## Sc3InS6 [R3], Sc vacancy, site 3a at 0 0 0, in the growth that favours it most
r2SCAN with HSE06 band edges results
remark: further charges may be stable
formation energy E_f of the defect with charge +3 for a Fermi level at the top of the valence band: 0.19 eV
formation energy E_f of the defect with charge +2 for a Fermi level at the top of the valence band: 0.83 eV
formation energy E_f of the defect with charge +1 for a Fermi level at the top of the valence band: 1.37 eV
formation energy E_f of the defect with charge -1 for a Fermi level at the top of the valence band: 3.82 eV
formation energy E_f of the defect with charge -3 for a Fermi level at the top of the valence band: 5.54 eV